Simulation summary

formula; symmetry; theory; remark; result
ordered Zr0.5Ti1.5Mn3Co; P3m1; DFT-r2SCAN; -; "conventional cell volume 176.9 Å³; number of atoms in the cell 12; volume per atom 14.74 Å³"
Fe2AlB2; Cmmm; MACE-MPA-0 (machine-learned potential); -; unit cell volume (10 atoms) 86.48 Å³
Ge2Pt2Y; P4/nmm; DFT-PBEsol; -; "unit cell volume (10 atoms) 181.3 Å³; volume per atom 18.13 Å³"
Nb7Mo; P4/mmm; DFT-PBEsol; -; unit cell volume (Z = 1) 137.4 Å³
N3ScTi2; Immm; DFT-r2SCAN; -; "cell volume (Z = 2) 120.2 Å³; volume per atom 10.02 Å³"
Nb5Ti; Cmmm; PET-MAD-S 1.6 (machine-learned potential); -; "volume of the conventional unit cell 216.4 Å³; number of atoms in the cell 12; volume per atom 18.03 Å³"
Cs2SiTe3; P42/m; r2SCAN+rVV10; -; unit-cell volume (24 atoms) 1118 Å³
body-centered cubic K; -; DFT-PBEsol; doubtful; "cell volume V 141.3 Å³; number of atoms in the cell 2"
Mg2Ni3P; R-3m; DFT-r2SCAN; -; "conventional cell volume (hexagonal axes) 226.8 Å³; number of formula units Z 3; volume per atom 12.60 Å³"
Nb2GaC MAX phase; P63/mmc; DFT-PBEsol; -; "cell volume (Z = 2) 113.4 Å³; volume per atom 14.17 Å³"
Ge4SeSn3Te6; C2/m; PET-OMat-S (machine-learned potential); -; volume of the conventional unit cell (28 atoms) 815.6 Å³
WNb3Si4; Pm; DFT-PBE; -; "cell volume (8 atoms) 122.3 Å³; volume per atom 15.29 Å³"
B2 CdSr; -; DFT-PBEsol; -; "conventional cell volume 62.98 Å³; number of atoms in the cell 2"
ordered Hf0.5Ti0.5O2; Pmn2_1; PET-OMAD-S (machine-learned potential); -; "volume of the conventional unit cell 111.4 Å³; number of atoms in the cell 12"
Pt7Rh2; Fmmm; DFT-r2SCAN; -; unit-cell volume (36 atoms) 538.0 Å³
NaTaO2; P63/mmc; DFT-HSE06; -; unit cell volume (Z = 2) 86.56 Å³
CuSi2; Fm-3m; DFT-r2SCAN; -; volume of the unit cell (12 atoms) 176.9 Å³
Cl6CsKSn; F-43m; DFT-PBE; -; volume of the conventional unit cell (Z = 4) 1149 Å³
ordered In0.5Al0.5P0.5Sb0.5; R3m; PET-OMat-S (machine-learned potential); -; "cell volume V (hexagonal axes, 12 atoms) 335.4 Å³; volume per atom 27.95 Å³"
ordered Sc0.5Ga0.5N; R-3m; DFT (LDA); -; "cell volume (hexagonal axes) 120.5 Å³; number of atoms in the cell 12"
ordered Mg0.4Hg0.2Zn0.4Se; R3m; DFT-r2SCAN; -; cell volume (hexagonal axes, 30 atoms) 763.7 Å³
BHf4Ni; P4/mcc; DFT-r2SCAN; -; "unit-cell volume 202.0 Å³; number of atoms in the cell 12; volume per atom 16.83 Å³"
AlB2-type TiB2; P6/mmm; PET-MAD-S 1.6 (machine-learned potential); -; "cell volume (3 atoms) 25.63 Å³; volume per atom 8.543 Å³"
AuCuSn2; P-3m1; DFT-PBEsol; -; "cell volume 81.20 Å³; number of atoms in the cell 4; volume per atom 20.30 Å³"